Computed values

Ti-Rh-Pd compound Ti$_{4}$RhPd [P4/mmm] by r²SCAN => energy above hull 6 meV/atom, cohesive energy 5.27 eV/atom, states at Fermi level 0.60 per eV per atom, unenhanced Sommerfeld coefficient 8.52 mJ/(mol K²), density 7.13 g/cm³
NiIrSi2 [Pmc21] by r²SCAN => energy above hull 29 meV/atom, cohesive energy 5.89 eV/atom, states at Fermi level 0.31 per eV per atom, unenhanced Sommerfeld coefficient 2.92 mJ/(mol K²), density 9.71 g/cm³, formation energy with spin-orbit coupling -0.598 eV/atom
Mg-In-Ga compound Mg$_{5}$In$_{4}$Ga$_{2}$ [Pbam] by r²SCAN => energy above hull 32 meV/atom, cohesive energy 2.28 eV/atom, states at Fermi level 0.32 per eV per atom, unenhanced Sommerfeld coefficient 8.2 mJ/(mol K²), density 4.98 g/cm³
Hf-Zn-Al compound Hf$_{2}$Zn$_{2}$Al [P4/mbm] by r²SCAN => energy above hull 33 meV/atom, cohesive energy 4.19 eV/atom, states at Fermi level 0.46 per eV per atom, unenhanced Sommerfeld coefficient 5.40 mJ/(mol K²), density 9.77 g/cm³, formation energy with spin-orbit coupling -0.334 eV/atom
Mg-Ta-Rh-Ir compound MgTaRhIr [I$\bar{4}$m2] by r²SCAN => energy above hull 3 meV/atom, cohesive energy 6.22 eV/atom, states at Fermi level 0.26 per eV per atom, unenhanced Sommerfeld coefficient 2.48 mJ/(mol K²), density 13.58 g/cm³, formation energy with spin-orbit coupling -0.662 eV/atom
Ca-In-Sn compound Ca$_{4}$InSn$_{3}$ [Pmm2] by r²SCAN => energy above hull 0.0 meV/atom, cohesive energy 3.29 eV/atom, states at Fermi level 0.23 per eV per atom, unenhanced Sommerfeld coefficient 4.24 mJ/(mol K²), density 4.29 g/cm³, formation energy with spin-orbit coupling -0.728 eV/atom
Fe-Pd-Al compound Fe$_{4}$PdAl$_{5}$ [P4/mmm] by r²SCAN => energy above hull 42 meV/atom, cohesive energy 4.41 eV/atom, states at Fermi level 0.46 per eV per atom, unenhanced Sommerfeld coefficient 10.8 mJ/(mol K²), density 6.08 g/cm³
copper germanide Cu$_{10}$Ge$_{3}$ [P6$_{3}$/m] by r²SCAN => energy above hull 55 meV/atom, cohesive energy 3.84 eV/atom, states at Fermi level 0.21 per eV per atom, unenhanced Sommerfeld coefficient 6.5 mJ/(mol K²), density 8.70 g/cm³
titanium tin antimonide Ti$_{12}$SnSb$_{3}$ [Pmmm] by r²SCAN => energy above hull 3 meV/atom, cohesive energy 4.61 eV/atom, states at Fermi level 0.86 per eV per atom, unenhanced Sommerfeld coefficient 32.5 mJ/(mol K²), density 6.12 g/cm³, formation energy with spin-orbit coupling -0.415 eV/atom
rubidium lithium cerium telluride Rb$_{4}$LiCe$_{3}$Te$_{8}$ [R$\bar{3}$m] by r2SCAN+rVV10 => energy above hull 75 meV/atom, cohesive energy 3.80 eV/atom, states at Fermi level 0.70 per eV per atom, unenhanced Sommerfeld coefficient 26.4 mJ/(mol K²), density 4.90 g/cm³, formation energy with spin-orbit coupling -1.421 eV/atom
tantalum disilicide (TaSi2) [I4/mmm] by r²SCAN => energy above hull 82 meV/atom, cohesive energy 6.14 eV/atom, states at Fermi level 0.26 per eV per atom, unenhanced Sommerfeld coefficient 1.83 mJ/(mol K²), density 9.05 g/cm³, formation energy with spin-orbit coupling -0.377 eV/atom; vs observed: TaSi2 (C40, P6222): density = 9140 kg/m³; TaSi2 (P6222): Sommerfeld coefficient = 3.21 mJ/(mol K²) (low-temperature specific heat), formation enthalpy = -119.3 kJ/mol (298 K)
Chevrel-phase DyMo$_{6}$S$_{8}$ by r²SCAN => energy above hull 0.0 meV/atom, states at Fermi level 0.37 per eV per atom, unenhanced Sommerfeld coefficient 13.2 mJ/(mol K²), density 6.07 g/cm³
CaLa2BiN [P4/mmm] by r2SCAN+rVV10 => energy above hull 72 meV/atom, cohesive energy 4.76 eV/atom, states at Fermi level 0.64 per eV per atom, unenhanced Sommerfeld coefficient 7.55 mJ/(mol K²), density 7.04 g/cm³, formation energy with spin-orbit coupling -1.141 eV/atom
gallium niobium telluride GaNb$_{2}$Te$_{4}$ [P2$_{1}$/c] by r2SCAN+rVV10 => energy above hull 0.0 meV/atom, cohesive energy 4.36 eV/atom, states at Fermi level 0.41 per eV per atom, unenhanced Sommerfeld coefficient 6.72 mJ/(mol K²), density 6.87 g/cm³, formation energy with spin-orbit coupling -0.551 eV/atom
Ni$_{2}$Rh$_{2}$GeSi [P4mm] by r²SCAN => energy above hull 34 meV/atom, cohesive energy 5.33 eV/atom, states at Fermi level 0.71 per eV per atom, unenhanced Sommerfeld coefficient 10.08 mJ/(mol K²), density 9.38 g/cm³
Cu-Zn-Al compound Cu$_{2}$ZnAl [P4/mmm] by r²SCAN => energy above hull 10 meV/atom, cohesive energy 3.39 eV/atom, states at Fermi level 0.19 per eV per atom, unenhanced Sommerfeld coefficient 1.80 mJ/(mol K²), density 7.22 g/cm³
Sc-Mg-Ag compound Sc$_{3}$Mg$_{2}$Ag$_{3}$ [Immm] by r²SCAN => energy above hull 26 meV/atom, cohesive energy 3.20 eV/atom, states at Fermi level 0.65 per eV per atom, unenhanced Sommerfeld coefficient 12.24 mJ/(mol K²), density 5.13 g/cm³
Ni-Pt compound NiPt$_{5}$ [P$\bar{6}$2m] by r²SCAN => energy above hull 90 meV/atom, cohesive energy 5.49 eV/atom, states at Fermi level 1.12 per eV per atom, unenhanced Sommerfeld coefficient 15.84 mJ/(mol K²), density 19.32 g/cm³, formation energy with spin-orbit coupling 0.026 eV/atom
Mg-Mn-Rh compound Mg$_{2}$MnRh$_{3}$ [Cmmm] by r²SCAN => energy above hull 0.0 meV/atom, cohesive energy 4.30 eV/atom, states at Fermi level 0.47 per eV per atom, unenhanced Sommerfeld coefficient 6.66 mJ/(mol K²), density 7.93 g/cm³
Ca-Rh-Al compound CaRhAl [Pbcm] by r²SCAN => energy above hull 55 meV/atom, cohesive energy 4.43 eV/atom, states at Fermi level 0.52 per eV per atom, unenhanced Sommerfeld coefficient 3.69 mJ/(mol K²), density 4.66 g/cm³
Ga4Al [P4/mmm] by r²SCAN => energy above hull 94 meV/atom, cohesive energy 2.90 eV/atom, states at Fermi level 0.38 per eV per atom, unenhanced Sommerfeld coefficient 4.45 mJ/(mol K²), density 5.31 g/cm³
Sr-Au-In compound Sr$_{3}$Au$_{8}$In$_{3}$ [C2/m] by r²SCAN => energy above hull 2 meV/atom, cohesive energy 3.49 eV/atom, states at Fermi level 0.41 per eV per atom, unenhanced Sommerfeld coefficient 13.4 mJ/(mol K²), density 10.93 g/cm³, formation energy with spin-orbit coupling -0.637 eV/atom
LiSc2Te3 [Immm] by r2SCAN+rVV10 => energy above hull 30 meV/atom, cohesive energy 4.29 eV/atom, states at Fermi level 0.45 per eV per atom, unenhanced Sommerfeld coefficient 6.30 mJ/(mol K²), density 5.27 g/cm³, formation energy with spin-orbit coupling -1.350 eV/atom
Cr2PtN [Pmmn] by r²SCAN => energy above hull 174 meV/atom, cohesive energy 4.86 eV/atom, states at Fermi level 0.37 per eV per atom, unenhanced Sommerfeld coefficient 3.52 mJ/(mol K²), density 11.09 g/cm³, formation energy with spin-orbit coupling -0.488 eV/atom
W-Ni-Ir compound W$_{2}$NiIr [Pmm2] by r²SCAN => energy above hull 80 meV/atom, cohesive energy 7.03 eV/atom, states at Fermi level 0.61 per eV per atom, unenhanced Sommerfeld coefficient 5.80 mJ/(mol K²), density 18.23 g/cm³, formation energy with spin-orbit coupling -0.095 eV/atom
Nb-Mo compound NbMo$_{15}$ [Pm$\bar{3}$m] by r²SCAN => energy above hull 0.0 meV/atom, cohesive energy 5.71 eV/atom, states at Fermi level 0.44 per eV per atom, unenhanced Sommerfeld coefficient 16.6 mJ/(mol K²), density 10.09 g/cm³
yttrium silver selenide Y$_{6}$AgSe$_{4}$ [Cmcm] by r2SCAN+rVV10 => energy above hull 0.0 meV/atom, cohesive energy 5.20 eV/atom, states at Fermi level 0.55 per eV per atom, unenhanced Sommerfeld coefficient 14.2 mJ/(mol K²), density 5.76 g/cm³
Ti5Bi [Cmmm] by r²SCAN => energy above hull 19 meV/atom, cohesive energy 4.39 eV/atom, states at Fermi level 0.84 per eV per atom, unenhanced Sommerfeld coefficient 11.82 mJ/(mol K²), density 6.68 g/cm³, formation energy with spin-orbit coupling -0.086 eV/atom
V-Mo-Ir compound V$_{5}$Mo$_{2}$Ir [I4/mmm] by r²SCAN => energy above hull 16 meV/atom, cohesive energy 5.55 eV/atom, states at Fermi level 0.47 per eV per atom, unenhanced Sommerfeld coefficient 8.88 mJ/(mol K²), density 9.62 g/cm³, formation energy with spin-orbit coupling -0.334 eV/atom
Ti-Ni compound Ti$_{13}$Ni$_{2}$ [P$\bar{1}$] by r²SCAN => energy above hull 41 meV/atom, cohesive energy 4.75 eV/atom, states at Fermi level 1.03 per eV per atom, unenhanced Sommerfeld coefficient 36.5 mJ/(mol K²), density 5.06 g/cm³
Ca-Ag-In compound CaAg$_{3}$In$_{2}$ [P6$_{3}$/mmc] by r²SCAN => energy above hull 49 meV/atom, cohesive energy 2.83 eV/atom, states at Fermi level 0.43 per eV per atom, unenhanced Sommerfeld coefficient 6.00 mJ/(mol K²), density 7.56 g/cm³
HfCu2Au [Pmmn] by r²SCAN => energy above hull 66 meV/atom, cohesive energy 4.68 eV/atom, states at Fermi level 0.47 per eV per atom, unenhanced Sommerfeld coefficient 4.48 mJ/(mol K²), density 13.75 g/cm³, formation energy with spin-orbit coupling -0.315 eV/atom